First-principles data

## VO (space group P4/nmm, #129), +2.25% [100]/[001] shear strain
DFT-r2SCAN results
lowest optical phonon at the zone centre (negative if imaginary): 134.4 cm⁻¹

## AlPd4Sc5 (space group P4/mmm, #123)
DFT-r2SCAN results
absorption of a small sphere in water (400 to 700 nm): 27 μm²/μm³
absorption of a small sphere in water (700 to 1350 nm): 7.4 μm²/μm³